Computed values

r²SCAN+SOC predicts that holes in brannerite-type CdV2O6 (space group C2/m) has a Seebeck coefficient α for a doping density of 1e+18/cm³ at 300 K of 614 μV/K, a Seebeck coefficient α for a doping density of 1e+19/cm³ at 300 K of 416 μV/K, a Seebeck coefficient α for a doping density of 1e+20/cm³ at 300 K of 227 μV/K and a Seebeck coefficient α for a doping density of 1e+21/cm³ at 300 K of 93 μV/K.
r²SCAN+SOC predicts that n-type carriers in BaSrGeO4 (space group P2_12_12_1) has a Seebeck coefficient α for a doping density of 1e+18/cm³ at 300 K of -379 μV/K, a Seebeck coefficient α for a doping density of 1e+19/cm³ at 300 K of -191 μV/K and a Seebeck coefficient α for a doping density of 1e+20/cm³ at 300 K of -57 μV/K.
r²SCAN+SOC predicts that hole carriers in TiRuRhGa (space group F-43m) (remark: The undoped crystal's own electrons and holes change the coefficient by 10 μV/K or more up to 10²⁰ per cm³ at 300 K, up to 10²⁰ at 600 K and up to 10²⁰ at 900 K, and the second set's often at heavier doping and lower temperature too. Those values, of which some even have their sign reversed, hang on the overlap, and on giving electrons and holes the same relaxation time. HSE06 gives these bands a gap of 0.09 eV) has a Seebeck coefficient α for a doping density of 1e+18/cm³ at 300 K of -39 μV/K, a Seebeck coefficient α for a doping density of 1e+19/cm³ at 300 K of -36 μV/K, a Seebeck coefficient α for a doping density of 1e+20/cm³ at 300 K of -8 μV/K and a Seebeck coefficient α for a doping density of 1e+21/cm³ at 300 K of 20 μV/K.
r²SCAN+SOC predicts that hole carriers in C4H6ClLiO6 (space group P-1) (remark: The holes are so heavy that they may hop rather than move in bands, which the calculation assumes) has a Seebeck coefficient α for a doping density of 1e+18/cm³ at 300 K of 822 μV/K, a Seebeck coefficient α for a doping density of 1e+19/cm³ at 300 K of 623 μV/K, a Seebeck coefficient α for a doping density of 1e+20/cm³ at 300 K of 425 μV/K and a Seebeck coefficient α for a doping density of 1e+21/cm³ at 300 K of 224 μV/K.
HSE06+SOC gives holes in NbVO5 (space group P4/nmm) a Seebeck coefficient α for a doping density of 1e+18/cm³ at 300 K of 720 μV/K, a Seebeck coefficient α for a doping density of 1e+19/cm³ at 300 K of 522 μV/K, a Seebeck coefficient α for a doping density of 1e+20/cm³ at 300 K of 329 μV/K and a Seebeck coefficient α for a doping density of 1e+21/cm³ at 300 K of 151 μV/K.
HSE06+SOC predicts that holes in CaTiN2 (space group Pmmn) has a Seebeck coefficient α for a doping density of 1e+18/cm³ at 300 K of 436 μV/K, a Seebeck coefficient α for a doping density of 1e+19/cm³ at 300 K of 245 μV/K, a Seebeck coefficient α for a doping density of 1e+20/cm³ at 300 K of 107 μV/K and a Seebeck coefficient α for a doping density of 1e+21/cm³ at 300 K of 41 μV/K.
r²SCAN+SOC predicts that electrons in Sr4RhNbO8 (space group Cmmm) has a Seebeck coefficient α for a doping density of 1e+18/cm³ at 300 K of -500 μV/K, a Seebeck coefficient α for a doping density of 1e+19/cm³ at 300 K of -302 μV/K, a Seebeck coefficient α for a doping density of 1e+20/cm³ at 300 K of -110 μV/K and a Seebeck coefficient α for a doping density of 1e+21/cm³ at 300 K of -13 μV/K.
r²SCAN+SOC predicts that hole carriers in Bi6TeO12 (space group R-3) has a Seebeck coefficient α for a doping density of 1e+18/cm³ at 300 K of 663 μV/K, a Seebeck coefficient α for a doping density of 1e+19/cm³ at 300 K of 465 μV/K, a Seebeck coefficient α for a doping density of 1e+20/cm³ at 300 K of 270 μV/K and a Seebeck coefficient α for a doping density of 1e+21/cm³ at 300 K of 103 μV/K.
r²SCAN+SOC gives n-type carriers in CuScTiS4 (space group Imma) (remark: The undoped crystal's own electrons and holes change the coefficient by 10 μV/K or more up to 10²⁰ per cm³ at 300 K, up to 10²⁰ at 600 K and up to 10²¹ at 900 K, and the second set's often at heavier doping and lower temperature too. Those values, of which some even have their sign reversed, hang on the overlap, and on giving electrons and holes the same relaxation time. r2SCAN can close a real gap. HSE06 gives these bands a gap of 0.34 eV) a Seebeck coefficient α for a doping density of 1e+18/cm³ at 300 K of 19 μV/K, a Seebeck coefficient α for a doping density of 1e+19/cm³ at 300 K of 5 μV/K, a Seebeck coefficient α for a doping density of 1e+20/cm³ at 300 K of -72 μV/K and a Seebeck coefficient α for a doping density of 1e+21/cm³ at 300 K of -41 μV/K.
r²SCAN+SOC gives hole carriers in V2O5 (space group P2_1/c) (remark: The holes are so heavy that they may hop rather than move in bands, which the calculation assumes) a Seebeck coefficient α for a doping density of 1e+18/cm³ at 300 K of 783 μV/K, a Seebeck coefficient α for a doping density of 1e+19/cm³ at 300 K of 585 μV/K, a Seebeck coefficient α for a doping density of 1e+20/cm³ at 300 K of 387 μV/K and a Seebeck coefficient α for a doping density of 1e+21/cm³ at 300 K of 193 μV/K.
HSE06+SOC gives n-type carriers in SbSeI (space group Pnma) a Seebeck coefficient α for a doping density of 1e+18/cm³ at 300 K of -501 μV/K, a Seebeck coefficient α for a doping density of 1e+19/cm³ at 300 K of -304 μV/K, a Seebeck coefficient α for a doping density of 1e+20/cm³ at 300 K of -127 μV/K and a Seebeck coefficient α for a doping density of 1e+21/cm³ at 300 K of -18 μV/K.
r²SCAN+SOC predicts that electrons in CdAl4As4Se (space group R3m) has a Seebeck coefficient α for a doping density of 1e+18/cm³ at 300 K of -475 μV/K, a Seebeck coefficient α for a doping density of 1e+19/cm³ at 300 K of -280 μV/K, a Seebeck coefficient α for a doping density of 1e+20/cm³ at 300 K of -113 μV/K and a Seebeck coefficient α for a doping density of 1e+21/cm³ at 300 K of -24 μV/K.
r²SCAN+SOC predicts that hole carriers in NbOI2 (space group C2) (remark: The undoped crystal's own electrons and holes change the coefficient by 10 μV/K or more up to 10¹⁹ per cm³ at 900 K, and the second set's often at heavier doping and lower temperature too. Those values, of which some even have their sign reversed, hang on the gap, and on giving electrons and holes the same relaxation time. r2SCAN usually makes a gap too narrow. HSE06 gives these bands a gap of 1.61 eV) has a Seebeck coefficient α for a doping density of 1e+18/cm³ at 300 K of 657 μV/K, a Seebeck coefficient α for a doping density of 1e+19/cm³ at 300 K of 459 μV/K, a Seebeck coefficient α for a doping density of 1e+20/cm³ at 300 K of 270 μV/K and a Seebeck coefficient α for a doping density of 1e+21/cm³ at 300 K of 107 μV/K.
r²SCAN+SOC predicts that hole carriers in CuAu-I-type Ga2SbAs (remark: The undoped crystal's own electrons and holes change the coefficient by 10 μV/K or more up to 10¹⁹ per cm³ at 600 K and up to 10¹⁹ at 900 K, and the second set's often at heavier doping and lower temperature too. Those values, of which some even have their sign reversed, hang on the gap, and on giving electrons and holes the same relaxation time. r2SCAN usually makes a gap too narrow. HSE06 gives these bands a gap of 0.47 eV) has a Seebeck coefficient α for a doping density of 1e+18/cm³ at 300 K of 326 μV/K, a Seebeck coefficient α for a doping density of 1e+19/cm³ at 300 K of 184 μV/K and a Seebeck coefficient α for a doping density of 1e+20/cm³ at 300 K of 78 μV/K.
r²SCAN+SOC gives hole carriers in KAlF4 (space group P4/mmm) (remark: The holes are so heavy that they may hop rather than move in bands, which the calculation assumes) a Seebeck coefficient α for a doping density of 1e+18/cm³ at 300 K of 811 μV/K, a Seebeck coefficient α for a doping density of 1e+19/cm³ at 300 K of 613 μV/K, a Seebeck coefficient α for a doping density of 1e+20/cm³ at 300 K of 416 μV/K and a Seebeck coefficient α for a doping density of 1e+21/cm³ at 300 K of 226 μV/K.
HSE06+SOC predicts that hole carriers in Ca5Te4Se (space group Immm) has a Seebeck coefficient α for a doping density of 1e+18/cm³ at 300 K of 387 μV/K, a Seebeck coefficient α for a doping density of 1e+19/cm³ at 300 K of 206 μV/K, a Seebeck coefficient α for a doping density of 1e+20/cm³ at 300 K of 92 μV/K and a Seebeck coefficient α for a doping density of 1e+21/cm³ at 300 K of 21 μV/K.
r²SCAN+SOC gives n-type carriers in CaTaNbO6 (space group P-31c) (remark: The electrons are so heavy that they may hop rather than move in bands, which the calculation assumes) a Seebeck coefficient α for a doping density of 1e+18/cm³ at 300 K of -740 μV/K, a Seebeck coefficient α for a doping density of 1e+19/cm³ at 300 K of -542 μV/K, a Seebeck coefficient α for a doping density of 1e+20/cm³ at 300 K of -344 μV/K and a Seebeck coefficient α for a doping density of 1e+21/cm³ at 300 K of -156 μV/K.
r²SCAN+SOC predicts that holes in ZnBeSe2 (space group P-4m2) has a Seebeck coefficient α for a doping density of 1e+18/cm³ at 300 K of 416 μV/K, a Seebeck coefficient α for a doping density of 1e+19/cm³ at 300 K of 236 μV/K, a Seebeck coefficient α for a doping density of 1e+20/cm³ at 300 K of 121 μV/K and a Seebeck coefficient α for a doping density of 1e+21/cm³ at 300 K of 45 μV/K.
r²SCAN+SOC predicts that n-type carriers in Sr2CuGaO3S (space group P4/nmm) has a Seebeck coefficient α for a doping density of 1e+18/cm³ at 300 K of -346 μV/K, a Seebeck coefficient α for a doping density of 1e+19/cm³ at 300 K of -163 μV/K and a Seebeck coefficient α for a doping density of 1e+20/cm³ at 300 K of -45 μV/K.
HSE06+SOC gives electrons in YSb3S6 (space group P21/m) a Seebeck coefficient α for a doping density of 1e+18/cm³ at 300 K of -486 μV/K, a Seebeck coefficient α for a doping density of 1e+19/cm³ at 300 K of -289 μV/K, a Seebeck coefficient α for a doping density of 1e+20/cm³ at 300 K of -101 μV/K and a Seebeck coefficient α for a doping density of 1e+21/cm³ at 300 K of -19 μV/K.
r²SCAN+SOC predicts that electrons in DyRh3Si2 (space group P6/mmm) (remark: The undoped crystal's own electrons and holes change the coefficient by 10 μV/K or more up to 10²¹ per cm³ at 300 K, up to 10²¹ at 600 K and up to 10²¹ at 900 K, and the second set's often at heavier doping and lower temperature too. Those values hang on the overlap, and on giving electrons and holes the same relaxation time) has a Seebeck coefficient α for a doping density of 1e+18/cm³ at 300 K of -3 μV/K, a Seebeck coefficient α for a doping density of 1e+19/cm³ at 300 K of -3 μV/K, a Seebeck coefficient α for a doping density of 1e+20/cm³ at 300 K of -3 μV/K and a Seebeck coefficient α for a doping density of 1e+21/cm³ at 300 K of -5 μV/K.
HSE06+SOC predicts that n-type carriers in Ba2AgScO4 (space group P4/mmm) has a Seebeck coefficient α for a doping density of 1e+18/cm³ at 300 K of -612 μV/K, a Seebeck coefficient α for a doping density of 1e+19/cm³ at 300 K of -415 μV/K, a Seebeck coefficient α for a doping density of 1e+20/cm³ at 300 K of -224 μV/K and a Seebeck coefficient α for a doping density of 1e+21/cm³ at 300 K of -66 μV/K.
HSE06+SOC predicts that electrons in K3Na(SO4)2 (space group P-3m1) has a Seebeck coefficient α for a doping density of 1e+18/cm³ at 300 K of -406 μV/K, a Seebeck coefficient α for a doping density of 1e+19/cm³ at 300 K of -215 μV/K and a Seebeck coefficient α for a doping density of 1e+20/cm³ at 300 K of -69 μV/K.
HSE06+SOC predicts that n-type carriers in MgSnO3 (space group R3c) has a Seebeck coefficient α for a doping density of 1e+18/cm³ at 300 K of -348 μV/K, a Seebeck coefficient α for a doping density of 1e+19/cm³ at 300 K of -163 μV/K and a Seebeck coefficient α for a doping density of 1e+20/cm³ at 300 K of -46 μV/K.
r²SCAN+SOC predicts that electrons in MgAuO2 (space group Cmmm) (remark: The undoped crystal's own electrons and holes change the coefficient by 10 μV/K or more up to 10²¹ per cm³ at 300 K, up to 10²¹ at 600 K and up to 10²¹ at 900 K, and the second set's often at heavier doping and lower temperature too. Those values, of which some even have their sign reversed, hang on the overlap, and on giving electrons and holes the same relaxation time. r2SCAN can close a real gap. HSE06 gives these bands a gap of 0.37 eV) has a Seebeck coefficient α for a doping density of 1e+18/cm³ at 300 K of -27 μV/K, a Seebeck coefficient α for a doping density of 1e+19/cm³ at 300 K of -28 μV/K, a Seebeck coefficient α for a doping density of 1e+20/cm³ at 300 K of -37 μV/K and a Seebeck coefficient α for a doping density of 1e+21/cm³ at 300 K of -61 μV/K.
r²SCAN+SOC predicts that hole carriers in HfW2O8 (space group P2_13) (remark: The holes are so heavy that they may hop rather than move in bands, which the calculation assumes) has a Seebeck coefficient α for a doping density of 1e+18/cm³ at 300 K of 757 μV/K, a Seebeck coefficient α for a doping density of 1e+19/cm³ at 300 K of 559 μV/K, a Seebeck coefficient α for a doping density of 1e+20/cm³ at 300 K of 361 μV/K and a Seebeck coefficient α for a doping density of 1e+21/cm³ at 300 K of 167 μV/K.
r²SCAN+SOC gives n-type carriers in Al2SiTe (space group I-42d) a Seebeck coefficient α for a doping density of 1e+18/cm³ at 300 K of -486 μV/K, a Seebeck coefficient α for a doping density of 1e+19/cm³ at 300 K of -292 μV/K, a Seebeck coefficient α for a doping density of 1e+20/cm³ at 300 K of -122 μV/K and a Seebeck coefficient α for a doping density of 1e+21/cm³ at 300 K of -34 μV/K.
HSE06+SOC predicts that hole carriers in Li2Si (space group R-3m) has a Seebeck coefficient α for a doping density of 1e+18/cm³ at 300 K of -3 μV/K, a Seebeck coefficient α for a doping density of 1e+19/cm³ at 300 K of -3 μV/K, a Seebeck coefficient α for a doping density of 1e+20/cm³ at 300 K of -3 μV/K and a Seebeck coefficient α for a doping density of 1e+21/cm³ at 300 K of -3 μV/K.
r²SCAN+SOC gives hole carriers in In2O3 (space group Pnma) (remark: The undoped crystal's own electrons and holes change the coefficient by 10 μV/K or more up to 10¹⁸ per cm³ at 600 K and up to 10¹⁹ at 900 K, and the second set's often at heavier doping and lower temperature too. Those values, of which some even have their sign reversed, hang on the gap, and on giving electrons and holes the same relaxation time. r2SCAN usually makes a gap too narrow. HSE06 gives these bands a gap of 1.68 eV) a Seebeck coefficient α for a doping density of 1e+18/cm³ at 300 K of 705 μV/K, a Seebeck coefficient α for a doping density of 1e+19/cm³ at 300 K of 507 μV/K, a Seebeck coefficient α for a doping density of 1e+20/cm³ at 300 K of 312 μV/K and a Seebeck coefficient α for a doping density of 1e+21/cm³ at 300 K of 136 μV/K.
r²SCAN+SOC predicts that n-type carriers in YCuZnAs2 (space group P3m1) (remark: The undoped crystal's own electrons and holes change the coefficient by 10 μV/K or more up to 10¹⁸ per cm³ at 300 K, up to 10¹⁹ at 600 K and up to 10²⁰ at 900 K, and the second set's often at heavier doping and lower temperature too. Those values, of which some even have their sign reversed, hang on the gap, and on giving electrons and holes the same relaxation time. r2SCAN usually makes a gap too narrow. HSE06 gives these bands a gap of 0.37 eV) has a Seebeck coefficient α for a doping density of 1e+18/cm³ at 300 K of -199 μV/K, a Seebeck coefficient α for a doping density of 1e+19/cm³ at 300 K of -307 μV/K, a Seebeck coefficient α for a doping density of 1e+20/cm³ at 300 K of -142 μV/K and a Seebeck coefficient α for a doping density of 1e+21/cm³ at 300 K of -66 μV/K.
HSE06+SOC predicts that n-type carriers in As2Te2Se (space group R-3m) has a Seebeck coefficient α for a doping density of 1e+18/cm³ at 300 K of -248 μV/K, a Seebeck coefficient α for a doping density of 1e+19/cm³ at 300 K of -120 μV/K, a Seebeck coefficient α for a doping density of 1e+20/cm³ at 300 K of -76 μV/K and a Seebeck coefficient α for a doping density of 1e+21/cm³ at 300 K of -51 μV/K.
hybrid DFT (HSE06) predicts that hole carriers in NaCl-type TmP has a Seebeck coefficient α for a doping density of 1e+18/cm³ at 300 K of -6 μV/K, a Seebeck coefficient α for a doping density of 1e+19/cm³ at 300 K of -6 μV/K, a Seebeck coefficient α for a doping density of 1e+20/cm³ at 300 K of -5 μV/K and a Seebeck coefficient α for a doping density of 1e+21/cm³ at 300 K of 15 μV/K.